First-principles data

rhombohedral VTiO3 in R3c, #161, start: r²SCAN; G0W0@r2SCAN; splitting of the conduction edge between the spins by G0W0 from r2SCAN: 0.00 eV; splitting of the valence edge between the spins by G0W0 from r2SCAN: 0.00 eV